Computed values

With r2SCAN+rVV10 shifted to the HSE06 gap, we obtain for C2H8NO2P (P21/c) a photon energy hν at the 1 per micron onset of direct absorption of 7.17 eV, a calculated blueshift of the absorption onset from the bandgap of 0.43 eV, a photon energy hν at the 10 per micron onset of direct absorption of 8.26 eV, an α_dir(589 nm) of 0.00 per μm and a maximum theoretical PV efficiency for a 0.5-micrometer-thick absorber (direct absorption only) of 0.0 %.

Calculations on Na2ReH9 (Pnma) with r2SCAN shifted to the HSE06 gap yield a photon energy hν at the 1 per micron onset of direct absorption of 6.43 eV, a calculated blueshift of the absorption onset from the bandgap of 0.15 eV, a photon energy hν at the 10 per micron onset of direct absorption of 6.70 eV, an α_dir(589 nm) of 0.00 per μm and a maximum theoretical PV efficiency for a 0.5-micrometer-thick absorber (direct absorption only) of 0.0 %.

Calculations on α-quartz SiO2 (P3221) with r2SCAN shifted to the HSE06 gap yield a photon energy hν at the 1 per micron onset of direct absorption of 9.24 eV, a calculated blueshift of the absorption onset from the bandgap of 1.46 eV, a photon energy hν at the 10 per micron onset of direct absorption of 9.56 eV, an α_dir(589 nm) of 0.00 per μm and a maximum theoretical PV efficiency for a 0.5-micrometer-thick absorber (direct absorption only) of 0.0 %.

Calculations on C9H14Br2O2 (P-1) with r2SCAN+rVV10 shifted to the HSE06 gap yield a photon energy hν at the 1 per micron onset of direct absorption of 6.03 eV, a calculated blueshift of the absorption onset from the bandgap of 0.01 eV, a photon energy hν at the 10 per micron onset of direct absorption of 6.75 eV, an α_dir(589 nm) of 0.00 per μm and a maximum theoretical PV efficiency for a 0.5-micrometer-thick absorber (direct absorption only) of 0.0 %.

With r2SCAN shifted to the HSE06 gap, we obtain for Rb2SrPu3O12 (P-1) a photon energy hν at the 1 per micron onset of direct absorption of 2.81 eV, a calculated blueshift of the absorption onset from the bandgap of 0.08 eV, a photon energy hν at the 10 per micron onset of direct absorption of 3.61 eV, an α_dir(589 nm) of 0.00 per μm and a maximum theoretical PV efficiency for a 0.5-micrometer-thick absorber (direct absorption only) of 6.1 %.

Calculations on Cs2Pa3ReO12 (R-3m) with r2SCAN shifted to the HSE06 gap yield a photon energy hν at the 1 per micron onset of direct absorption of 3.46 eV, a calculated blueshift of the absorption onset from the bandgap of 0.16 eV, a photon energy hν at the 10 per micron onset of direct absorption of 4.02 eV, an α_dir(589 nm) of 0.00 per μm and a maximum theoretical PV efficiency for a 0.5-micrometer-thick absorber (direct absorption only) of 1.3 %.

Calculations on La2GeO4(CO3) (P-1) with r2SCAN shifted to the HSE06 gap yield a photon energy hν at the 1 per micron onset of direct absorption of 6.48 eV, a calculated blueshift of the absorption onset from the bandgap of 0.30 eV, a photon energy hν at the 10 per micron onset of direct absorption of 6.99 eV, an α_dir(589 nm) of 0.00 per μm and a maximum theoretical PV efficiency for a 0.5-micrometer-thick absorber (direct absorption only) of 0.0 %.

Calculations on NaAgCdCl4 (Imma) with r2SCAN+rVV10 shifted to the HSE06 gap yield a photon energy hν at the 1 per micron onset of direct absorption of 4.07 eV, a calculated blueshift of the absorption onset from the bandgap of 0.11 eV, a photon energy hν at the 10 per micron onset of direct absorption of 5.43 eV, an α_dir(589 nm) of 0.00 per μm and a maximum theoretical PV efficiency for a 0.5-micrometer-thick absorber (direct absorption only) of 0.0 %.

Calculations on C7H2AgI3O2 (P21/c) with r2SCAN+rVV10 shifted to the HSE06 gap yield a photon energy hν at the 1 per micron onset of direct absorption of 3.63 eV, a calculated blueshift of the absorption onset from the bandgap of 0.22 eV, a photon energy hν at the 10 per micron onset of direct absorption of 3.92 eV, an α_dir(589 nm) of 0.00 per μm and a maximum theoretical PV efficiency for a 0.5-micrometer-thick absorber (direct absorption only) of 0.7 %.

With r2SCAN+rVV10 shifted to the HSE06 gap, we obtain for Ag2SnGeBr6 (R3) a photon energy hν at the 1 per micron onset of direct absorption of 3.08 eV, a calculated blueshift of the absorption onset from the bandgap of 0.13 eV, a photon energy hν at the 10 per micron onset of direct absorption of 3.33 eV, an α_dir(589 nm) of 0.00 per μm and a maximum theoretical PV efficiency for a 0.5-micrometer-thick absorber (direct absorption only) of 3.5 %.

Calculations on NdMoReO8 (P21/c) with r2SCAN shifted to the HSE06 gap (remark: 4f levels left out) yield a photon energy hν at the 1 per micron onset of direct absorption of 5.04 eV, a calculated blueshift of the absorption onset from the bandgap of 0.09 eV, a photon energy hν at the 10 per micron onset of direct absorption of 5.43 eV, an α_dir(589 nm) of 0.00 per μm and a maximum theoretical PV efficiency for a 0.5-micrometer-thick absorber (direct absorption only) of 0.0 %.

Calculations on Ra2CrF6 (Cmce) with r2SCAN+U shifted to the HSE06 gap yield a photon energy hν at the 1 per micron onset of direct absorption of 3.85 eV, a calculated blueshift of the absorption onset from the bandgap of 0.10 eV, a photon energy hν at the 10 per micron onset of direct absorption of 3.89 eV, an α_dir(589 nm) of 0.00 per μm and a maximum theoretical PV efficiency for a 0.5-micrometer-thick absorber (direct absorption only) of 0.2 %.